First-principles data

SnVSe2 [R-3m]; r²SCAN; ΔE<sub>hull</sub>: 140 meV atom⁻¹; cohesive energy: 3.87 eV/atom; DOS at the Fermi level: 0.57 per eV per atom; unrenormalised electronic heat capacity coefficient: 5.40 mJ/(mol K²); volumetric mass density: 5.82 g/cm3; formation energy per atom including spin-orbit coupling: -0.620 eV/atom
Y3RhIr2InSn2 [Amm2]; r²SCAN; ΔE<sub>hull</sub>: 4 meV atom⁻¹; cohesive energy: 5.44 eV/atom; DOS at the Fermi level: 0.77 per eV per atom; unrenormalised electronic heat capacity coefficient: 16.29 mJ/(mol K²); volumetric mass density: 9.70 g/cm3; formation energy per atom including spin-orbit coupling: -0.883 eV/atom
Co<sub>3</sub>Ru [P-6m2, No. 187]; r²SCAN; ΔE<sub>hull</sub>: 150 meV atom⁻¹; cohesive energy: 4.97 eV/atom; DOS at the Fermi level: 0.63 per eV per atom; unrenormalised electronic heat capacity coefficient: 5.92 mJ/(mol K²); volumetric mass density: 9.97 g/cm3
TiTaTe<sub>4</sub> [P2/m, No. 10]; r²SCAN+rVV10; ΔE<sub>hull</sub>: 16 meV atom⁻¹; cohesive energy: 4.49 eV/atom; DOS at the Fermi level: 0.54 per eV per atom; unrenormalised electronic heat capacity coefficient: 7.56 mJ/(mol K²); volumetric mass density: 7.46 g/cm3; formation energy per atom including spin-orbit coupling: -0.609 eV/atom